{"compound": "Ga4N3As", "space_group": "P3m1", "method": "r2SCAN", "cell volume V [Å³]": 110.3, "number of formula units Z": 1}
{"compound": "ZrTaV2Ge2", "space_group": "P4mm", "method": "LAK", "unit cell volume [Å³]": 99.15, "number of atoms in the cell": 6}
{"compound": "hexagonal TiSrLi2O4", "space_group": "P6_3cm, #185", "method": "HSE06", "volume of the conventional unit cell (48 atoms) [Å³]": 620.6}
{"compound": "HfTiP", "space_group": "P-62m", "method": "PET-MAD-S 1.6 (machine-learned potential)", "cell volume V (9 atoms) [Å³]": 144.5}
{"compound": "tetragonal In2CuLiSe4", "space_group": "I-42m, #121", "method": "r2SCAN", "volume of the unit cell (16 atoms) [Å³]": 404.7}
{"compound": "HgZnTe2", "space_group": "P3m1", "method": "WC", "unit cell volume (4 atoms) [Å³]": 124.1}
{"compound": "hexagonal GaIrMn6", "space_group": "P-6m2, #187", "method": "r2SCAN", "unit cell volume (8 atoms) [Å³]": 114.2}
{"compound": "tetragonal Al4Ba", "space_group": "I4/mmm, #139", "method": "PBEsol", "volume of the conventional unit cell (Z = 2) [Å³]": 229.4, "volume per atom [Å³]": 22.94}
{"compound": "monoclinic Si2S", "space_group": "P2_1/m, #11", "method": "BEEF-vdW", "conventional cell volume (6 atoms) [Å³]": 135.5}
{"compound": "rock-salt YAs", "space_group": "Fm-3m", "method": "RPBE", "unit cell volume (Z = 4) [Å³]": 202.3}
{"compound": "tetragonal BaGe2P2", "space_group": "P4_2mc, #105", "method": "r2SCAN", "unit cell volume [Å³]": 501.0, "number of formula units Z": 4, "volume per atom [Å³]": 25.05}
{"compound": "Ti3Nb3N", "space_group": "Fd-3m", "method": "r2SCAN", "conventional cell volume [Å³]": 1738, "number of atoms in the cell": 112}
{"compound": "tetragonal CaTeO4", "space_group": "I4_1/a, #88", "method": "SevenNet-l3i5 (machine-learned potential)", "cell volume (Z = 4) [Å³]": 328.6, "volume per atom [Å³]": 13.69}
{"compound": "monoclinic Cd2Ge2AsP3", "space_group": "C2, #5", "method": "LDA", "volume of the unit cell [Å³]": 358.9, "number of formula units Z": 2}
{"compound": "LaNiMnGe2", "space_group": "F222", "method": "PBEsol", "cell volume [Å³]": 350.8, "number of atoms in the cell": 20}
{"compound": "monoclinic ordered CaAs1.75P0.25", "space_group": "Cm, #8", "method": "MACE-MPA-0 (machine-learned potential)", "volume of the conventional unit cell (24 atoms) [Å³]": 543.7}